Computed values

- CaFCl in P4/nmm, #129: MACE-MPA-0 (machine-learned potential) conventional cell volume (Z = 2) 104.5 Å³
- In2PAs in F-43m: GFN1-xTB (tight binding) unit cell volume 1743 Å³, number of formula units Z 16, volume per atom 27.24 Å³
- Tc4Os4CN in R-3m, #166: DFT-r2SCAN cell volume (hexagonal axes, Z = 3) 369.0 Å³
- Zn3SSe2 in P3m1, #156: PET-OMAD-S+D3(BJ) (machine-learned potential) conventional cell volume 247.6 Å³, number of formula units Z 2
- Cu2ZnGeTe4 in I-42m, #121: DFT-PBEsol unit cell volume (Z = 2) 424.8 Å³
- Zr3Al in Pm-3n, #223: DFT-PBEsol cell volume 164.6 Å³, number of atoms in the cell 8
- Nb4Cu3Rh in Pmmm: r2SCAN+rVV10 volume of the unit cell 118.6 Å³, number of formula units Z 1, volume per atom 14.82 Å³
- Ni2GaAlSi in P3m1, #156: DFT-r2SCAN cell volume V 64.55 Å³, number of atoms in the cell 5
- AgZnInTe3 in Cm, #8: r2SCAN+rVV10 unit-cell volume (12 atoms) 379.0 Å³
- LaAgSi2 in Cmcm, #63: DFT-r2SCAN unit cell volume 328.2 Å³, number of atoms in the cell 16, volume per atom 20.51 Å³
- Ca4AgCd3 in R-3m: DFT-r2SCAN cell volume V (hexagonal axes) 650.2 Å³, number of atoms in the cell 24
- rutile manganese(II) fluoride: PET-OMat-S (machine-learned potential) unit cell volume (6 atoms) 82.84 Å³
- LuSeO3F in P21/m, #11: SevenNet-l3i5 (machine-learned potential) conventional cell volume 193.9 Å³, number of atoms in the cell 12
- Zr2V2C3N in R-3m, #166: SevenNet-l3i5 (machine-learned potential) unit cell volume (hexagonal axes, 24 atoms) 262.2 Å³
- Cs2KRhF6 in Fm-3m, #225: SevenNet-l3i5 (machine-learned potential) unit-cell volume 788.7 Å³, number of formula units Z 4
- Rb4Bi2O5 in P21/m: r2SCAN+rVV10 unit-cell volume (Z = 2) 513.5 Å³
- LuLi5 in C2/m, #12: SOGGA unit cell volume 252.3 Å³, number of atoms in the cell 12
- Lu2Ta3ReRu9Sn5 in I-4m2, #119: DFT-r2SCAN volume of the unit cell 656.0 Å³, number of atoms in the cell 40
- K2BaCd2O4 in C2/m, #12: DFT-r2SCAN unit-cell volume 357.5 Å³, number of formula units Z 2
- scandium vanadate (ScVO4) in P2/c, #13: DFT-PBEsol volume of the unit cell (Z = 2) 120.8 Å³
- VPtSe4 in C2/m: rev-vdW-DF2 conventional cell volume (12 atoms) 249.2 Å³
- NaBiW2S8 in C2/m, #12: PET-MAD-S 1.6 (machine-learned potential) volume of the conventional unit cell (Z = 4) 1097 Å³
- MgInSn2 in Cmcm: DFT-r2SCAN unit cell volume (Z = 4) 425.3 Å³
- Zr5Fe4Co in P4/mmm, #123: DFT-PBEsol unit cell volume 153.3 Å³, number of atoms in the cell 10
- MgZn5Te6 in P3m1, #156: DFT-PBEsol cell volume (Z = 1) 345.2 Å³
- RuGa2 in Fddd, #70: r2SCAN+rVV10 volume of the unit cell 332.6 Å³, number of formula units Z 8
- magnesium germanium nitride (MgGeN2) in P3m1, #156: RPBE conventional cell volume 50.72 Å³, number of formula units Z 1
- Nb2TaAl in P4/mmm, #123: WC unit cell volume 68.76 Å³, number of atoms in the cell 4
- hexagonal rhenium diboride: DFT-PBE unit cell volume 54.96 Å³, number of atoms in the cell 6
- YSc3In2N6 in Amm2, #38: DFT-PBEsol cell volume (Z = 2) 292.7 Å³, volume per atom 12.20 Å³
- Bi2InSe4I in C2/m, #12: r2SCAN+rVV10 volume of the conventional unit cell (Z = 2) 461.3 Å³, volume per atom 28.83 Å³
- Sr2Rh in Fm-3m, #225: MACE-MPA-0 (machine-learned potential) volume of the conventional unit cell 403.3 Å³, number of atoms in the cell 12